DFT results

Task: estimate the MPB, on r2SCAN with the gap of HSE06 result for AgGaSi2As4 [I-4].
Answer: least pitch of two waveguides at 1550 nm 881 nm